* Y3NiTe (P2_1/m, No. 11): PBEsol+DMFT Sommerfeld parameter γ 13.020 mJ/(mol K²)
* CoAl4Cu3 (P3m1, No. 156): PBEsol+DMFT Sommerfeld parameter γ 15.984 mJ/(mol K²)